Computed values

formula; space group; functional; remark; result
TiMo₃N₂; Imm2; DFT (PBE); -; "unit cell volume 144.4 Å³; number of atoms in the cell 12"
MgTe₂O₅; Pbcn; DFT (PBEsol); -; "cell volume V 462.4 Å³; number of formula units Z 4; volume per atom 14.45 Å³"
Rb₂CuFeF₆; I4/mmm; r²SCAN+U; -; unit-cell volume (20 atoms) 289.0 Å³
VW₃S₂Se₆; Pm; PBE+D3(BJ); -; unit cell volume (12 atoms) 227.3 Å³
KYMn2Te4; Cm; DFT (r2SCAN); -; "unit cell volume 519.5 Å³; number of atoms in the cell 16"
VTi3C3N; R3m; DFT (r2SCAN); -; "unit cell volume (hexagonal axes) 231.3 Å³; number of formula units Z 3"
bct elemental tin; I4/mmm; PET-OMat-S (machine-learned potential); doubtful: it relaxed to a cell whose proportions differ from the given one's by over 8%; "cell volume V 55.74 Å³; number of atoms in the cell 2; volume per atom 27.87 Å³"
Ba₃EuTi₄O₁₀; I4/mmm; MACE-MPA-0 (machine-learned potential); -; "unit cell volume 531.2 Å³; number of formula units Z 2; volume per atom 14.75 Å³"